First-principles data

Ge₂SiSe₄ in P2₁/c, No. 14 | r2SCAN+rVV10 | elastic stiffness constant C11: 35.2 GPa | elastic stiffness constant C12: 8.8 GPa | elastic stiffness constant C13: 18.9 GPa | elastic stiffness constant C22: 26.1 GPa | elastic stiffness constant C23: 14.5 GPa | elastic stiffness constant C33: 33.7 GPa
Mn₂WB₄ in Immm, No. 71 | r2SCAN | elastic stiffness constant C44: 200 GPa | elastic stiffness constant C55: 214 GPa | elastic stiffness constant C66: 228 GPa